Simulation summary

r2SCAN+D3(BJ) run on CH3Br [P21/c] finished: cell volume V = 265.9 Å³, number of atoms in the cell = 20
DFT (PBEsol) run on CsFe2As2 [I4/mmm] finished: cell volume V (Z = 2) = 208.8 Å³, volume per atom = 20.88 Å³
r2SCAN+U run on Cu₂In₂O₅ (copper indium oxide) [P2/c, No. 13] finished: cell volume V = 428.8 Å³, number of formula units Z = 4
r2SCAN meta-GGA run on TaNbVSi₆ (tantalum niobium vanadium silicide) [P2, No. 3] finished: unit-cell volume = 125.0 Å³, number of atoms in the cell = 9
HSE06 hybrid DFT run on Ta4N2PAs [P-6m2] finished: unit cell volume (Z = 1) = 108.3 Å³
r2SCAN+rVV10 run on Bi₃AsS₃ [P2₁/m, No. 11] finished: unit cell volume (14 atoms) = 379.3 Å³, volume per atom = 27.09 Å³
r2SCAN meta-GGA run on Mg₂SSe [P3m1, No. 156] finished: cell volume = 97.74 Å³, number of formula units Z = 1
GFN1-xTB (tight binding) run on GeSiC [P3̄m1, No. 164] finished: unit cell volume (Z = 2) = 96.33 Å³
PET-OMat-S (machine-learned potential) run on ScInN₂ (scandium indium nitride) [R3̄m, No. 166] finished: conventional cell volume (hexagonal axes) = 147.4 Å³, number of formula units Z = 3
r2SCAN meta-GGA run on Hf₃TaC₄ (hafnium tantalum carbide) [Pm3̄m, No. 221] finished: unit cell volume (8 atoms) = 96.64 Å³
SevenNet-0 (machine-learned potential) run on HfZrTi2O8 [P2] finished: unit-cell volume = 129.8 Å³, number of formula units Z = 1
MS0 run on intermetallic MnIrCoPb [F4̄3m, No. 216] finished: cell volume (16 atoms) = 244.6 Å³, volume per atom = 15.29 Å³